First-principles data

Formula	Space group	Method	Result
RbTlHfS3	P2_1/m, #11	r²SCAN+rVV10	calculated band gap 1.55 eV
BaAuBi	I4_1md, #109	r²SCAN+rVV10	barium 5p occupation number per atom 6.0; normalized first moment of the occupied Ba 5p projected density of states about E_F -14.13 eV; gold 5d occupation number per atom 9.8; normalized first moment of the occupied Au 5d projected density of states about E_F -4.71 eV; bismuth 6s occupation number per atom 1.8; normalized first moment of the occupied Bi 6s projected density of states about E_F -11.10 eV